Q: What does r2SCAN+U give for MgMnF5 (P-1) (at 300 K)?
A: The intragranular κ_lat along the a axis (grain size 100 nm) is 3.3 W/(m K), the grain-interior phonon thermal conductivity parallel to b at 100 nm grain size is 3.4 W/(m K) and the single-grain lattice thermal conductivity κl (c axis, 100 nm grain) is 2.5 W/(m K).

Task: estimate the r²SCAN result for Li4P2S6 (P-3m1) (at 300 K).
Answer: intragranular κ_lat along the a axis (grain size 100 nm) 1.5 W/(m K), grain-interior phonon thermal conductivity parallel to b at 100 nm grain size 1.5 W/(m K) and single-grain lattice thermal conductivity κl (c axis, 100 nm grain) 1.2 W/(m K)

Q: What does r²SCAN give for Er3 Pr1 S6 (#11) (temperature: 300 K)?
A: The intragranular κ_lat along the a axis (grain size 100 nm) is 1.6 W/(m K), the grain-interior phonon thermal conductivity parallel to b at 100 nm grain size is 3.2 W/(m K) and the single-grain lattice thermal conductivity κl (c axis, 100 nm grain) is 2.1 W/(m K).

Task: estimate the r2SCAN+rVV10 result for As3 Ba3 O1 Ta1 (#62) (temperature: 300 K).
Answer: intragranular κ_lat along the a axis (grain size 100 nm) 1.9 W/(m K), grain-interior phonon thermal conductivity parallel to b at 100 nm grain size 1.6 W/(m K) and single-grain lattice thermal conductivity κl (c axis, 100 nm grain) 0.85 W/(m K)

Q: What does r²SCAN give for Gd3 O3 Sb1 (#12) (temperature: 300 K)?
A: The intragranular κ_lat along the a axis (grain size 100 nm) is 1.5 W/(m K), the grain-interior phonon thermal conductivity parallel to b at 100 nm grain size is 2.8 W/(m K) and the single-grain lattice thermal conductivity κl (c axis, 100 nm grain) is 1.5 W/(m K).

Q: What does r²SCAN give for F11 Hf2 La1 (#72) (temperature: 300 K)?
A: The intragranular κ_lat along the a axis (grain size 100 nm) is 1.3 W/(m K), the grain-interior phonon thermal conductivity parallel to b at 100 nm grain size is 1.1 W/(m K) and the single-grain lattice thermal conductivity κl (c axis, 100 nm grain) is 0.67 W/(m K).

Task: estimate the r²SCAN result for Mg2ZnO3 (Cmc21) (at 300 K).
Answer: intragranular κ_lat along the a axis (grain size 100 nm) 11 W/(m K), grain-interior phonon thermal conductivity parallel to b at 100 nm grain size 12 W/(m K) and single-grain lattice thermal conductivity κl (c axis, 100 nm grain) 20 W/(m K)

Q: What does r²SCAN give for B1 S3 Tb1 (#33) (temperature: 300 K)?
A: The intragranular κ_lat along the a axis (grain size 100 nm) is 1.5 W/(m K), the grain-interior phonon thermal conductivity parallel to b at 100 nm grain size is 1.2 W/(m K) and the single-grain lattice thermal conductivity κl (c axis, 100 nm grain) is 1.6 W/(m K).

Task: estimate the r²SCAN result for O6 Rh1 Sb1 Sn1 (#102) (temperature: 300 K).
Answer: intragranular κ_lat along the a axis (grain size 100 nm) 16 W/(m K), grain-interior phonon thermal conductivity parallel to b at 100 nm grain size 16 W/(m K) and single-grain lattice thermal conductivity κl (c axis, 100 nm grain) 20 W/(m K)

Task: estimate the r²SCAN result for Fe1 H6 Mg1 Rb2 (#164) (temperature: 300 K).
Answer: intragranular κ_lat along the a axis (grain size 100 nm) 1.9 W/(m K), grain-interior phonon thermal conductivity parallel to b at 100 nm grain size 1.9 W/(m K) and single-grain lattice thermal conductivity κl (c axis, 100 nm grain) 14 W/(m K)

Task: estimate the r²SCAN result for La3 O6 Sc1 (#148) (temperature: 600 K).
Answer: intragranular κ_lat along the a axis (grain size 100 nm) 2.3 W/(m K), grain-interior phonon thermal conductivity parallel to b at 100 nm grain size 2.3 W/(m K) and single-grain lattice thermal conductivity κl (c axis, 100 nm grain) 1.9 W/(m K)

Task: estimate the r2SCAN+U result for C2 Cr1 Cs1 O6 (#148) (temperature: 300 K).
Answer: intragranular κ_lat along the a axis (grain size 100 nm) 3.5 W/(m K), grain-interior phonon thermal conductivity parallel to b at 100 nm grain size 3.5 W/(m K) and single-grain lattice thermal conductivity κl (c axis, 100 nm grain) 1.0 W/(m K)

Q: What does r²SCAN give for Ag1 S1 Se1 Y1 (#35) (temperature: 300 K)?
A: The intragranular κ_lat along the a axis (grain size 100 nm) is 1.3 W/(m K), the grain-interior phonon thermal conductivity parallel to b at 100 nm grain size is 1.2 W/(m K) and the single-grain lattice thermal conductivity κl (c axis, 100 nm grain) is 1.1 W/(m K).

Task: estimate the r²SCAN result for La3AgSiS7 (P63) (at 600 K).
Answer: intragranular κ_lat along the a axis (grain size 100 nm) 0.74 W/(m K), grain-interior phonon thermal conductivity parallel to b at 100 nm grain size 0.74 W/(m K) and single-grain lattice thermal conductivity κl (c axis, 100 nm grain) 1.6 W/(m K)

Q: What does r2SCAN+U give for mariinskite (BeCr2O4) (temperature: 600 K)?
A: The intragranular κ_lat along the a axis (grain size 100 nm) is 9.7 W/(m K), the grain-interior phonon thermal conductivity parallel to b at 100 nm grain size is 13 W/(m K) and the single-grain lattice thermal conductivity κl (c axis, 100 nm grain) is 12 W/(m K).

Task: estimate the r²SCAN result for O4 Pt1 S1 (#84) (temperature: 300 K).
Answer: intragranular κ_lat along the a axis (grain size 100 nm) 10 W/(m K), grain-interior phonon thermal conductivity parallel to b at 100 nm grain size 10 W/(m K) and single-grain lattice thermal conductivity κl (c axis, 100 nm grain) 12 W/(m K)

Task: estimate the r²SCAN result for NaScSi2O6 (C2/c) (at 300 K).
Answer: intragranular κ_lat along the a axis (grain size 100 nm) 3.0 W/(m K), grain-interior phonon thermal conductivity parallel to b at 100 nm grain size 2.8 W/(m K) and single-grain lattice thermal conductivity κl (c axis, 100 nm grain) 5.7 W/(m K)